DFT results

Compound, Symmetry, Case, Method, Remark, Result
La2Cu2SbP, P-6m2, on the lattice of La2Pt2SbP, DFT-r2SCAN, doubtful, bulk resistivity at room temperature 173 micro-ohm cm
"Ti₅Si₃/Si(001) Schottky contact, with segregated H", -, -, DFT-r2SCAN, -, interfacial energy 0.95 J/m²
InAu₆Mn, C2/m, -, DFT-r2SCAN, -, plasma frequency ω_p 6.70 eV; r.m.s. Fermi speed 9.81 ×10⁵ m/s; interconnect figure of merit ρλ 11.5 ×10⁻¹⁶ Ω m²; smallest principal plasma frequency 6.24 eV; maximum plasma frequency 7.08 eV; resistivity–mean free path product along the best axis 10.3 ×10⁻¹⁶ Ω m²
amorphous silicon potassium zinc oxide (Si₀.₅K₀.₂₈Zn₀.₂₂O₁.₃₆), -, -, r²SCAN+rVV10, a learned potential made the glass, density (d) 2.709 g/cm³; Young's modulus 42.183 GPa; mean cation coordination number 4.719; average bond length d_avg 2.163 Å; energy of formation ΔE_f -2.581 eV per atom
skutterudite Ru₄CeP₁₂, -, -, DFT-r2SCAN, without LO-TO splitting, top zone-centre optical mode 421 cm-1
AgGaSe₂O₈, C2/m, at 300 K, DFT-r2SCAN, -, a-axis lattice thermal conductivity 0.96 W/(m·K); lattice thermal conductivity along the b axis 2.1 W/(m·K); lattice thermal conductivity along the c axis 0.71 W/(m·K)
K2CrNpTe4, P2/m, -, r²SCAN+rVV10, -, V_zz(Cr) 0.43 ×10²¹ V/m²; EFG asymmetry parameter η at the Cr site 0.15; Cr quadrupolar coupling constant C_Q (absolute value) 1.56 MHz; Cr NQR frequency ν_NQR (highest line) 0.781 MHz
BaRhIn4, Pmma, -, DFT-r2SCAN, -, lightness (L*) 82; color coordinate a* -2; CIELAB b* 4; chroma C* 5
GaIrFeHf, F4̄3m, -, DFT-HSE06, -, minimum optical phonon frequency ω_min at the Γ point (imaginary modes negative) 182.8 cm-1
CoIrRe₆, P4/mmm, -, MACE-MPA-0 (machine-learned potential), without LO-TO splitting, top zone-centre optical mode 176 cm-1
hexagonal Tc(101̄0)/monoclinic Al₂O₃(100) junction, -, -, r²SCAN+rVV10, this method failed a lab check: work of separation, ideal work of separation 1.19 J/m²
I-42d CuGaSe2(110) on P-4m2 InGaP2(100) [zincblende (110)], -, -, r²SCAN+rVV10, not checked against measurements, valence band offset (CuGaSe₂ relative to InGaP₂) 0.42 eV; conduction band offset (CuGaSe₂ relative to InGaP₂) -0.39 eV